## SrIrAl9 (space group P63/mmc)
DFT (r2SCAN) results
nearest-neighbour bond length d(Ir–Al): 2.53 Å
nearest-neighbour bond length d(Sr–Al): 3.37 Å

## Ca₂Cl₇CsRb₂ (space group I4/mmm)
r2SCAN+rVV10 results
nearest-neighbour bond length d(Ca–Cl): 2.66 Å
nearest-neighbour bond length d(Rb–Cl): 3.18 Å
nearest-neighbour bond length d(Cs–Cl): 3.75 Å

## Cs₂O₇Sb₄ (space group P1̄)
DFT (r2SCAN) results
nearest-neighbour bond length d(Sb–O): 1.95 Å
nearest-neighbour bond length d(Cs–O): 2.93 Å

## AuNi₂Ti₂ (space group P4/mbm)
DFT (r2SCAN) results
nearest-neighbour Ni–Ni distance: 2.43 Å
nearest-neighbour bond length d(Ti–Ni): 2.47 Å
nearest-neighbour bond length d(Ni–Au): 2.67 Å

## CuNi₆Pt₅ (space group Immm)
DFT (r2SCAN) results
nearest-neighbour bond length d(Ni–Pt): 2.55 Å
nearest-neighbour bond length d(Ni–Cu): 2.59 Å

## Cu₂Rb₂Te₄Zr (space group C222)
r2SCAN+rVV10 results
nearest-neighbour bond length d(Cu–Te): 2.66 Å
nearest-neighbour bond length d(Zr–Te): 2.73 Å
nearest-neighbour bond length d(Rb–Te): 3.73 Å

## AcCsO₃Pd (space group C2/m)
DFT (r2SCAN) results
nearest-neighbour bond length d(Pd–O): 2.04 Å
nearest-neighbour bond length d(Ac–O): 2.50 Å
nearest-neighbour bond length d(Cs–O): 3.01 Å

## CsCl-type LiHg (space group Pm-3m)
DFT (r2SCAN) results
nearest-neighbour bond length d(Li–Hg): 2.86 Å

## Mn4O7 (space group P-1)
r2SCAN+U results
nearest-neighbour bond length d(Mn–O): 1.84 Å

## C₂₀H₁₀F₈O₄ (space group P1̄)
r2SCAN+rVV10 results
nearest-neighbour bond length d(C–H): 1.08 Å
nearest-neighbour bond length d(C–O): 1.22 Å
nearest-neighbour bond length d(C–F): 1.34 Å
nearest-neighbour C–C distance: 1.35 Å

## LuFe2O4 (space group Pm)
r2SCAN+U results
nearest-neighbour bond length d(Fe–O): 1.89 Å
nearest-neighbour bond length d(Lu–O): 2.21 Å

## I₂P₄S₃ (space group I4̄2d)
r2SCAN+rVV10 results
nearest-neighbour bond length d(P–S): 2.10 Å
nearest-neighbour bond length d(P–I): 2.48 Å